First-principles data

Ca₁₀(PO₄)₆S (space group P3̄, trigonal) / r²SCAN (remark: without LO-TO splitting) / highest phonon wavenumber at q = 0 (without LO–TO splitting) 1132 1/cm
Na₃AmCl₆ (space group R3, rhombohedral) / r2SCAN+rVV10 / energy above hull (E_hull) 31 meV per atom / cohesive energy of the solid 3.61 eV/atom / density ρ 3.34 g/cc / formation enthalpy with spin-orbit coupling -2.228 eV/atom
CuAsO₄ (space group I4̄, tetragonal) / r²SCAN / splitting of the top two valence bands 0.00 eV
wolframite-type MgWO₄, C_O, site 4g at 0.28 0.39 0.06 / r2SCAN with HSE06 band edges (remark: further charges may be stable) / PL FWHM (300 K, hole capture, initial charge +3) 0.70 eV
Ag₆AuSn (space group Pmm2, orthorhombic) / r2SCAN+rVV10 / rigidity modulus 29 GPa / E-modulus 80 GPa
Ca₃Ru₂Ge₄ (space group C2/m, monoclinic) / r²SCAN / compression modulus 73 GPa
NiZrF6 (space group R-3) / r2SCAN+U / elastic stiffness C11 41.7 GPa / elastic stiffness C12 -23.6 GPa / elastic stiffness C13 13.8 GPa / elastic stiffness C33 71.9 GPa / elastic stiffness C44 38.5 GPa / elastic stiffness C14 -18.7 GPa
Hf₄ZnGa₁₁ (space group P4mm, tetragonal) / r²SCAN / density of states at the Fermi energy 0.22 per eV per atom
SrMg₂As₂ (space group P3̄m1, trigonal) / r2SCAN and r2SCAN+rVV10 / maximum polar-mode LO frequency ω_LO 304 1/cm
RuGe₄ (space group P3₁21, trigonal) / r²SCAN / shear modulus (VRH average) 43.62 GPa / polycrystalline Young's modulus (Hill) 115.6 GPa / elastic constant C11 151.2 GPa / elastic constant C12 90.57 GPa / elastic constant C13 76.49 GPa / elastic constant C33 209.6 GPa
Sr₄ZnCuO₆ (space group C2/m, monoclinic) / GGA-PBEsol / Debye temperature from elastic constants 428.4 K
TiClI₃ (space group P6₃mc, hexagonal), at 6 GPa / PBEsol+DMFT / maximum long-time d-shell magnetic moment in the paramagnetic phase 0.000 Bohr magnetons / max. d-shell μ_inst 1.453 Bohr magnetons
CsI₄ (space group P2₁/c, monoclinic) / r2SCAN+rVV10 shifted to the HSE06 gap / refractive index at 43° from [001] at a wavelength of 589 nm 1.86 / principal refractive index at 589 nm (18° from a) 3.25 / refractive index at 589 nm for light polarized along b 3.36
Cs₂Al₂As₂S (space group C2/m, monoclinic) / GGA-PBEsol / frequency of the lowest Γ-point optical mode (negative values denote imaginary frequencies) 46.44 1/cm
InGeSe₃ (space group R3̄, rhombohedral) / r2SCAN+rVV10 / density ρ 5.52 g/cc / energy relative to competing phases -44 meV per atom / cohesive energy of the solid 3.48 eV/atom
full-Heusler Ru₂VSi / GGA-PBE / a 5.932 Å
ErNiAs (space group F4̄3m, cubic) / GGA-PBEsol / density ρ 9.328 g/cc / average nearest-neighbor distance 2.591 Å / a 5.984 Å / avg. NN distance at the As site (4 neighbors) 2.591 Å
Li₃Ni₂PdO₆ (space group C2/m, monoclinic) / HSE / max abs(m) in Ni atomic spheres 1.44 Bohr magnetons
Ca4GeP4 (space group P42/nmc), electrons / r2SCAN+SOC (remark: The undoped crystal's own electrons and holes change the coefficient by 10 μV/K or more up to 10¹⁸ per cm³ at 600 K and up to 10¹⁹ at 900 K, and the second set's often at heavier doping and lower temperature too. Those values hang on the gap, and on giving electrons and holes the same relaxation time. r2SCAN usually makes a gap too narrow. HSE06 gives these bands a gap of 0.79 eV) / thermopower S with 1e+18 carriers/cm³ at 900 K -116 uV/K / thermopower S with 1e+19 carriers/cm³ at 900 K -202 uV/K / thermopower S with 1e+20 carriers/cm³ at 900 K -172 uV/K
CsCdScO3 (space group Cmcm) / r²SCAN / number of electrons in occupied 5p states per Cs atom 5.9 / centroid of the occupied Cs 5p PDOS (E_VBM = 0) -7.01 eV / number of electrons in occupied 4d states per Cd atom 10 / centroid of the occupied Cd 4d PDOS (E_VBM = 0) -6.59 eV / number of electrons in occupied 3d states per Sc atom 1.3 / centroid of the occupied Sc 3d PDOS (E_VBM = 0) -1.93 eV
Cu2GeS3 (space group Imm2), -2.25% uniaxial strain along [010], other dimensions held / MACE-MPA-0 (machine-learned potential) / frequency of the lowest Γ-point optical mode (negative values denote imaginary frequencies) 67.60 1/cm
MgV₂HfO₆ (space group R3, rhombohedral), neutral Va_O (site 1 of 2), 40-atom cell / GGA-PBEsol / calculated HOMO-LUMO gap 0.000 eV
SrCeGd₁₁Cu₃O₂₄ (space group P1, triclinic) / r²SCAN / rigidity modulus 56 GPa / E-modulus 148 GPa
Ce(TeO₃)₂ (space group P2₁/c, monoclinic) / r²SCAN / slope of E_g versus pressure 12.6 meV/GPa / calculated slope of E_g versus the natural logarithm of volume -0.55 eV / calculated rate of change of the minimum vertical gap with the natural logarithm of volume -0.55 eV / bulk modulus −V(∂P/∂V) 44.1 GPa